Th2ScAl3 (space group P63/mmc) by r2SCAN meta-GGA → states at Fermi level with spin-orbit coupling 0.45 per eV per atom